First-principles data

Formula	Space group	System	Functional	Remark	Result	expt.
Zr2CuGe2	#12	-	r2SCAN	-	C_abs/V of a small sphere in water (400–700 nm) 13 μm²/μm³; C_abs/V of a small sphere in water (700–1350 nm) 5.1 μm²/μm³	-
CaY2Au3In3	#38	-	r2SCAN	-	shear modulus 39.6 GPa; Young's modulus 102 GPa; Poisson ratio (ν) 0.29; density 9.25 g/cm³; hydrostatic bulk modulus 81.6 GPa; universal elastic anisotropy index 0.99	-
K3NaZr2Te6	#12	-	r²SCAN+rVV10	-	average K Bader charge 0.78 e; average Na Bader charge 0.85 e; average Zr Bader charge 1.87 e; average Te Bader charge -1.16 e	-
Ba3YMo2O9	#8	-	HSE06	-	largest sphere-integrated Mo moment magnitude 0.96 Bohr magnetons	-
CdAlBr4	#2	-	r²SCAN+rVV10	-	CBM effective mass 0.66 mₑ	-
rhombohedral trinickel disulfide	-	-	PBEsol	-	E_form -0.46 eV atom⁻¹	formation enthalpy -48.5 kcal/mol, or -0.421 eV/atom (heazlewoodite)
YOBr on BiClTe	-	-	r²SCAN+rVV10 with HSE06 band edges	this method failed a lab check: barrier for holes	valence band offset E_v(BiClTe) − E_v(YOBr) 2.09 eV	-
BaMg2AgAu	I4mm	-	r2SCAN	-	unscreened plasma energy of the conduction electrons 4.65 eV; lowest of the three principal unscreened plasma energies 4.12 eV; lowest volume plasmon energy E_p 4.23 eV; width of the transparent window on the high-energy side of the plasmon 0.00 eV; LSPR quality factor −ε′/ε″ (λ = 633 nm) 1.1; total solar absorptance of an opaque surface 26 %	-
DyNiSn	#62	-	r2SCAN	-	C_abs/V of a small sphere in water (400–700 nm) 16 μm²/μm³; C_abs/V of a small sphere in water (700–1350 nm) 6.9 μm²/μm³	-
Pd4AgAu4	#139	-	r2SCAN	-	electric field gradient V_zz at Ag 0.69 ×10²¹ V/m²; η of the EFG at Ag 0.00	-
CrNi2	#71	on the lattice of MoNi2	r2SCAN	-	lowest zone-center optical phonon frequency (negative if imaginary) 148.4 cm-1	-
ZrNiGe	#62	-	r²SCAN with spin–orbit coupling	The undoped crystal's own electrons and holes change the coefficient by 10 μV/K or more up to 10²¹ per cm³ at 300 K, up to 10²¹ at 600 K and up to 10²¹ at 900 K, and the second set's often at heavier doping and lower temperature too. Those values, of which some even have their sign reversed, hang on the overlap, and on giving electrons and holes the same relaxation time. HSE06 gives these bands no gap	intrinsic electrical conductivity in the a direction divided by the relaxation time at 300 K 18 ×10¹⁸ per Ω m s; intrinsic electrical conductivity in the a direction divided by the relaxation time at 600 K 22 ×10¹⁸ per Ω m s; intrinsic electrical conductivity in the a direction divided by the relaxation time at 900 K 27 ×10¹⁸ per Ω m s; intrinsic σ/τ along b at 300 K 37 ×10¹⁸ per Ω m s; intrinsic σ/τ along b at 600 K 44 ×10¹⁸ per Ω m s; intrinsic σ/τ along b at 900 K 53 ×10¹⁸ per Ω m s	-